AlCaPd₂ (Pmmn)
functional: r²SCAN
ρ × λ (worst axis): 43.2 ×10⁻¹⁶ Ω m²